{"compound": "NaEuAsS4", "space_group": "Ama2, orthorhombic", "method": "r²SCAN", "5d orbital population per Eu atom (occupied states)": 1.3, "4f orbital population per Eu atom (occupied states)": 6.9, "band center ε_4f − E_VBM of occupied Eu states [eV]": -0.12, "4s orbital population per As atom (occupied states)": 1.4, "band center ε_4s − E_VBM of occupied As states [eV]": -14.07, "4p orbital population per As atom (occupied states)": 2.7}
{"compound": "Gd2Co2I", "space_group": "P-6m2, hexagonal", "method": "r²SCAN", "5p orbital population per I atom (occupied states)": 5.3, "occupied I 5p band centre relative to EF [eV]": -5.16}
{"compound": "Sc4FeIn", "space_group": "C2/c", "method": "r²SCAN", "3d orbital population per Sc atom (occupied states)": 1.8, "occupied Sc 3d band centre relative to EF [eV]": -1.31, "3d orbital population per Fe atom (occupied states)": 6.9, "occupied Fe 3d band centre relative to EF [eV]": -2.23, "5s orbital population per In atom (occupied states)": 1.3, "occupied In 5s band centre relative to EF [eV]": -5.80}
{"compound": "Tl2Sn3I8", "space_group": "C2/m, monoclinic", "method": "r2SCAN+rVV10", "5p orbital population per I atom (occupied states)": 5.2, "band center ε_5p − E_VBM of occupied I states [eV]": -2.04}
{"compound": "Sn4AsSeS2", "space_group": "P2/m, monoclinic", "method": "r2SCAN+rVV10", "5s orbital population per Sn atom (occupied states)": 1.8, "occupied Sn 5s band centre relative to EF [eV]": -6.09, "5p orbital population per Sn atom (occupied states)": 1.8, "4s orbital population per As atom (occupied states)": 1.6, "occupied As 4s band centre relative to EF [eV]": -10.76, "4p orbital population per As atom (occupied states)": 3.7}
{"compound": "Pd3P2Se6S2", "space_group": "P-3m1", "method": "r2SCAN+rVV10", "4d orbital population per Pd atom (occupied states)": 9.0, "band center ε_4d − E_VBM of occupied Pd states [eV]": -2.10, "3p orbital population per P atom (occupied states)": 2.9, "4p orbital population per Se atom (occupied states)": 4.3, "band center ε_4p − E_VBM of occupied Se states [eV]": -2.98, "3p orbital population per S atom (occupied states)": 4.5}
{"compound": "C10H10CoN12O2", "space_group": "P21/c", "method": "r2SCAN+rVV10", "3d orbital population per Co atom (occupied states)": 7.2, "band center ε_3d − E_VBM of occupied Co states [eV]": -1.82, "2p orbital population per C atom (occupied states)": 2.4, "band center ε_2p − E_VBM of occupied C states [eV]": -5.95, "2p orbital population per O atom (occupied states)": 5.1, "band center ε_2p − E_VBM of occupied O states [eV]": -5.09}
{"compound": "Rh2HfSn", "space_group": "I4/mmm, tetragonal", "method": "r²SCAN", "4d orbital population per Rh atom (occupied states)": 8.4, "occupied Rh 4d band centre relative to EF [eV]": -3.16, "5d orbital population per Hf atom (occupied states)": 2.9, "occupied Hf 5d band centre relative to EF [eV]": -3.41, "5s orbital population per Sn atom (occupied states)": 1.2, "occupied Sn 5s band centre relative to EF [eV]": -9.04}
{"compound": "Ag2SiTe2Se", "space_group": "Cmc2_1, orthorhombic", "method": "r2SCAN+rVV10", "4d orbital population per Ag atom (occupied states)": 9.9, "band center ε_4d − E_VBM of occupied Ag states [eV]": -3.97, "3p orbital population per Si atom (occupied states)": 2.4, "5s orbital population per Te atom (occupied states)": 1.8, "band center ε_5s − E_VBM of occupied Te states [eV]": -11.34, "5p orbital population per Te atom (occupied states)": 4.5}
{"compound": "Sr3Zn2As4", "space_group": "C2/m, monoclinic", "method": "r2SCAN+rVV10", "3d orbital population per Zn atom (occupied states)": 10, "occupied Zn 3d band centre relative to EF [eV]": -7.43, "4s orbital population per As atom (occupied states)": 1.8, "occupied As 4s band centre relative to EF [eV]": -10.74, "4p orbital population per As atom (occupied states)": 4.6, "occupied As 4p band centre relative to EF [eV]": -2.53}
{"compound": "Cr3CoPd12", "space_group": "P4/mmm, tetragonal", "method": "r²SCAN", "3d orbital population per Cr atom (occupied states)": 4.8, "occupied Cr 3d band centre relative to EF [eV]": -1.84, "3d orbital population per Co atom (occupied states)": 7.5, "occupied Co 3d band centre relative to EF [eV]": -2.69, "4d orbital population per Pd atom (occupied states)": 9.3, "occupied Pd 4d band centre relative to EF [eV]": -2.81}
{"compound": "Rh2PdB2", "space_group": "Cc, monoclinic", "method": "r²SCAN", "4d orbital population per Rh atom (occupied states)": 8.2, "occupied Rh 4d band centre relative to EF [eV]": -2.86, "4d orbital population per Pd atom (occupied states)": 9.1, "occupied Pd 4d band centre relative to EF [eV]": -3.68, "2p orbital population per B atom (occupied states)": 2.3, "occupied B 2p band centre relative to EF [eV]": -4.89}
{"compound": "La3GdO4Br4", "space_group": "P4mm, tetragonal", "method": "r²SCAN", "5d orbital population per La atom (occupied states)": 1.2, "band center ε_5d − E_VBM of occupied La states [eV]": -2.07, "4f orbital population per La atom (occupied states)": 0.2, "band center ε_4f − E_VBM of occupied La states [eV]": -1.17, "5d orbital population per Gd atom (occupied states)": 1.2, "band center ε_5d − E_VBM of occupied Gd states [eV]": -2.13}
{"compound": "Pd8AuIn2", "space_group": "C2/m, monoclinic", "method": "r²SCAN", "5p orbital population per In atom (occupied states)": 1.9, "occupied In 5p band centre relative to EF [eV]": -3.77}
{"compound": "PbSe2O5", "space_group": "P2_1/c, monoclinic", "method": "r²SCAN", "6s orbital population per Pb atom (occupied states)": 1.9, "band center ε_6s − E_VBM of occupied Pb states [eV]": -5.29, "6p orbital population per Pb atom (occupied states)": 0.9, "band center ε_6p − E_VBM of occupied Pb states [eV]": -3.28, "4p orbital population per Se atom (occupied states)": 2.1, "band center ε_4p − E_VBM of occupied Se states [eV]": -4.93}
{"compound": "NbNi3Ga2", "space_group": "P4/mmm, tetragonal", "method": "r²SCAN", "4d orbital population per Nb atom (occupied states)": 4.3, "occupied Nb 4d band centre relative to EF [eV]": -2.46, "3d orbital population per Ni atom (occupied states)": 8.9, "occupied Ni 3d band centre relative to EF [eV]": -2.30, "4s orbital population per Ga atom (occupied states)": 1.1, "occupied Ga 4s band centre relative to EF [eV]": -7.86}
{"compound": "La5Ir2Ge5", "space_group": "C2/m, monoclinic", "method": "r²SCAN", "5d orbital population per La atom (occupied states)": 2.0, "occupied La 5d band centre relative to EF [eV]": -2.29, "4f orbital population per La atom (occupied states)": 0.2, "occupied La 4f band centre relative to EF [eV]": -1.43, "5d orbital population per Ir atom (occupied states)": 8.0, "occupied Ir 5d band centre relative to EF [eV]": -2.64}
{"compound": "Ni2RhGa3", "space_group": "P4/mmm, tetragonal", "method": "r²SCAN", "4p orbital population per Ga atom (occupied states)": 2.3, "occupied Ga 4p band centre relative to EF [eV]": -4.81}
{"compound": "LaCoIrGe2", "space_group": "I-4m2", "method": "r²SCAN", "5d orbital population per La atom (occupied states)": 2.2, "occupied La 5d band centre relative to EF [eV]": -2.79, "4f orbital population per La atom (occupied states)": 0.2, "occupied La 4f band centre relative to EF [eV]": -1.97, "3d orbital population per Co atom (occupied states)": 7.9, "occupied Co 3d band centre relative to EF [eV]": -1.89}
{"compound": "Co2Ni3Pt3", "space_group": "Immm, orthorhombic", "method": "r²SCAN", "3d orbital population per Co atom (occupied states)": 7.7, "occupied Co 3d band centre relative to EF [eV]": -2.85, "3d orbital population per Ni atom (occupied states)": 8.8, "occupied Ni 3d band centre relative to EF [eV]": -2.04, "5d orbital population per Pt atom (occupied states)": 9.0, "occupied Pt 5d band centre relative to EF [eV]": -3.84}
{"compound": "RhPd6Au", "space_group": "P4/mmm, tetragonal", "method": "r²SCAN", "4d orbital population per Rh atom (occupied states)": 8.1, "occupied Rh 4d band centre relative to EF [eV]": -2.54, "4d orbital population per Pd atom (occupied states)": 9.3, "occupied Pd 4d band centre relative to EF [eV]": -2.59, "5d orbital population per Au atom (occupied states)": 9.7, "occupied Au 5d band centre relative to EF [eV]": -4.07}
{"compound": "NiGeO3", "space_group": "R-3, rhombohedral", "method": "r2SCAN+U", "3d orbital population per Ni atom (occupied states)": 8.2, "band center ε_3d − E_VBM of occupied Ni states [eV]": -2.30, "4s orbital population per Ge atom (occupied states)": 0.6, "band center ε_4s − E_VBM of occupied Ge states [eV]": -7.73, "4p orbital population per Ge atom (occupied states)": 0.9, "band center ε_4p − E_VBM of occupied Ge states [eV]": -4.76}
{"compound": "Ca3Y3Ni4", "space_group": "Amm2, orthorhombic", "method": "r²SCAN", "4d orbital population per Y atom (occupied states)": 2.2, "occupied Y 4d band centre relative to EF [eV]": -1.82, "3d orbital population per Ni atom (occupied states)": 9.0, "occupied Ni 3d band centre relative to EF [eV]": -1.68}
{"compound": "Sc3InC2", "space_group": "P6_3/mmc, hexagonal", "method": "r²SCAN", "3d orbital population per Sc atom (occupied states)": 1.7, "5s orbital population per In atom (occupied states)": 1.4, "occupied In 5s band centre relative to EF [eV]": -4.92, "5p orbital population per In atom (occupied states)": 2.1, "2p orbital population per C atom (occupied states)": 3.5, "occupied C 2p band centre relative to EF [eV]": -1.27}